Simulation summary

According to DFT-r2SCAN, Mg2PdAl3 (P63/mmc) has an average QTAIM atomic volume of Mg of 6.4 Å³, an average QTAIM atomic volume of Pd of 35.4 Å³ and an average QTAIM atomic volume of Al of 18.1 Å³.
At the DFT-r2SCAN level, TlAc(SeO4)2 (C2/m) shows an average QTAIM atomic volume of Tl of 31.1 Å³, an average QTAIM atomic volume of Ac of 23.0 Å³, an average QTAIM atomic volume of Se of 8.6 Å³ and an average QTAIM atomic volume of O of 17.7 Å³.
At the DFT-r2SCAN level, Pd2PtSb4 (C2/m) shows an average QTAIM atomic volume of Pd of 19.4 Å³, an average QTAIM atomic volume of Pt of 21.6 Å³ and an average QTAIM atomic volume of Sb of 23.7 Å³.
According to DFT-r2SCAN, MgNi4Sn (F-43m) has an average QTAIM atomic volume of Mg of 5.4 Å³, an average QTAIM atomic volume of Ni of 13.5 Å³ and an average QTAIM atomic volume of Sn of 19.2 Å³.
According to DFT-r2SCAN, LiLaP4O12 (C2/c) has an average QTAIM atomic volume of Li of 3.1 Å³, an average QTAIM atomic volume of La of 18.2 Å³, an average QTAIM atomic volume of P of 2.8 Å³ and an average QTAIM atomic volume of O of 16.5 Å³.
At the DFT-r2SCAN level, HfPt9Sn2 (P4/mmm) shows an average QTAIM atomic volume of Hf of 11.2 Å³, an average QTAIM atomic volume of Pt of 17.4 Å³ and an average QTAIM atomic volume of Sn of 13.7 Å³.
At the DFT-r2SCAN level, PbBi2MgO6 (R3) shows an average QTAIM atomic volume of Pb of 14.0 Å³, an average QTAIM atomic volume of Bi of 19.0 Å³, an average QTAIM atomic volume of Mg of 4.9 Å³ and an average QTAIM atomic volume of O of 14.0 Å³.
At the DFT-r2SCAN level, Ruddlesden-Popper Sr2TiO4 (I4/mmm) shows an average QTAIM atomic volume of Sr of 16.4 Å³, an average QTAIM atomic volume of Ti of 6.6 Å³ and an average QTAIM atomic volume of O of 13.9 Å³.
According to DFT-r2SCAN, K2CoPt2S4 (C2/m) has an average QTAIM atomic volume of K of 22.3 Å³, an average QTAIM atomic volume of Co of 12.9 Å³, an average QTAIM atomic volume of Pt of 22.6 Å³ and an average QTAIM atomic volume of S of 26.7 Å³.
At the r2SCAN+U level, Li2V18O39 (C2/m) shows an average QTAIM atomic volume of Li of 3.7 Å³, an average QTAIM atomic volume of V of 7.0 Å³ and an average QTAIM atomic volume of O of 13.5 Å³.
At the r2SCAN+rVV10 level, CsTl2Sn2Cl7 (Imm2) shows an average QTAIM atomic volume of Cs of 40.6 Å³, an average QTAIM atomic volume of Tl of 32.1 Å³, an average QTAIM atomic volume of Sn of 23.0 Å³ and an average QTAIM atomic volume of Cl of 33.9 Å³.
At the DFT-r2SCAN level, EuCuP (P63/mmc) shows an average QTAIM atomic volume of Eu of 19.1 Å³, an average QTAIM atomic volume of Cu of 15.6 Å³ and an average QTAIM atomic volume of P of 23.6 Å³.
At the DFT-r2SCAN level, Sr2Co2CP2 (C2/m) shows an average QTAIM atomic volume of Sr of 17.8 Å³, an average QTAIM atomic volume of Co of 12.5 Å³, an average QTAIM atomic volume of C of 13.9 Å³ and an average QTAIM atomic volume of P of 23.8 Å³.
At the DFT-r2SCAN level, K2Cr2O7 (C2/c) shows an average QTAIM atomic volume of K of 19.5 Å³, an average QTAIM atomic volume of Cr of 7.3 Å³ and an average QTAIM atomic volume of O of 17.7 Å³.
According to r2SCAN+rVV10, Cs4BeSb2 (R-3m) has an average QTAIM atomic volume of Cs of 44.1 Å³, an average QTAIM atomic volume of Be of 6.1 Å³ and an average QTAIM atomic volume of Sb of 70.3 Å³.
According to DFT-r2SCAN, Ni2PdTe4 (Fd-3m) has an average QTAIM atomic volume of Ni of 12.5 Å³, an average QTAIM atomic volume of Pd of 23.7 Å³ and an average QTAIM atomic volume of Te of 28.0 Å³.
At the DFT-r2SCAN level, SrMgInSn2 (I-4m2) shows an average QTAIM atomic volume of Sr of 22.2 Å³, an average QTAIM atomic volume of Mg of 8.0 Å³, an average QTAIM atomic volume of In of 31.4 Å³ and an average QTAIM atomic volume of Sn of 41.6 Å³.
At the DFT-r2SCAN level, AuInGeS3 (Cmcm) shows an average QTAIM atomic volume of Au of 24.2 Å³, an average QTAIM atomic volume of In of 15.0 Å³, an average QTAIM atomic volume of Ge of 17.2 Å³ and an average QTAIM atomic volume of S of 24.4 Å³.
According to DFT-r2SCAN, HgTl2Pb2 (I4/mmm) has an average QTAIM atomic volume of Hg of 28.7 Å³, an average QTAIM atomic volume of Tl of 29.1 Å³ and an average QTAIM atomic volume of Pb of 31.2 Å³.
According to DFT-r2SCAN, MnRu (Pm-3m) has an average QTAIM atomic volume of Mn of 10.1 Å³ and an average QTAIM atomic volume of Ru of 16.8 Å³.
According to r2SCAN+rVV10, PbCd2Cl6 (P-31m) has an average QTAIM atomic volume of Pb of 24.5 Å³, an average QTAIM atomic volume of Cd of 15.7 Å³ and an average QTAIM atomic volume of Cl of 30.8 Å³.
According to DFT-r2SCAN, Th3Ni3Sn4 (I-43d) has an average QTAIM atomic volume of Th of 23.4 Å³, an average QTAIM atomic volume of Ni of 16.8 Å³ and an average QTAIM atomic volume of Sn of 26.1 Å³.
At the DFT-r2SCAN level, CrCoRh6 (P4/mmm) shows an average QTAIM atomic volume of Cr of 9.4 Å³, an average QTAIM atomic volume of Co of 10.2 Å³ and an average QTAIM atomic volume of Rh of 14.6 Å³.
According to r2SCAN+U+rVV10, NiMnCl4 (P2/m) has an average QTAIM atomic volume of Ni of 10.2 Å³, an average QTAIM atomic volume of Mn of 11.0 Å³ and an average QTAIM atomic volume of Cl of 26.7 Å³.
According to r2SCAN+U, MgCoMnF6 (P-31c) has an average QTAIM atomic volume of Mg of 4.4 Å³, an average QTAIM atomic volume of Co of 9.2 Å³, an average QTAIM atomic volume of Mn of 10.2 Å³ and an average QTAIM atomic volume of F of 13.7 Å³.
At the r2SCAN+U level, Na2Co2B12O21 (C2/c) shows an average QTAIM atomic volume of Na of 9.2 Å³, an average QTAIM atomic volume of Co of 9.5 Å³, an average QTAIM atomic volume of B of 1.4 Å³ and an average QTAIM atomic volume of O of 14.2 Å³.
At the DFT-r2SCAN level, Ta2Co12P7 (P-6) shows an average QTAIM atomic volume of Ta of 13.1 Å³, an average QTAIM atomic volume of Co of 9.8 Å³ and an average QTAIM atomic volume of P of 12.9 Å³.
According to DFT-r2SCAN, Zr3Ru3Ge2Si (P-62m) has an average QTAIM atomic volume of Zr of 13.3 Å³, an average QTAIM atomic volume of Ru of 18.8 Å³, an average QTAIM atomic volume of Ge of 18.8 Å³ and an average QTAIM atomic volume of Si of 12.2 Å³.
According to DFT-r2SCAN, LuPdGa (Pnma) has an average QTAIM atomic volume of Lu of 14.9 Å³, an average QTAIM atomic volume of Pd of 23.3 Å³ and an average QTAIM atomic volume of Ga of 17.6 Å³.
According to DFT-r2SCAN, PdPtCuAl (Pmmm) has an average QTAIM atomic volume of Pd of 17.2 Å³, an average QTAIM atomic volume of Pt of 20.9 Å³, an average QTAIM atomic volume of Cu of 10.9 Å³ and an average QTAIM atomic volume of Al of 5.7 Å³.
According to DFT-r2SCAN, MgPd14Au (Amm2) has an average QTAIM atomic volume of Mg of 5.3 Å³, an average QTAIM atomic volume of Pd of 15.6 Å³ and an average QTAIM atomic volume of Au of 18.5 Å³.
According to DFT-r2SCAN, Fe5Si (P4/mmm) has an average QTAIM atomic volume of Fe of 11.4 Å³ and an average QTAIM atomic volume of Si of 12.1 Å³.